First-principles data

When Zr2FePdSb2 (I-42d, no. 122) (T/K = 600) is calculated with r²SCAN, the 3rd-order/2nd-order force ratio in percent for thermal displacements with classical statistics is 18, the percentage contribution of four-phonon processes to the scattering of heat-carrying phonons is 6 and the 100 × κ_C/(κ_P + κ_C) is 6.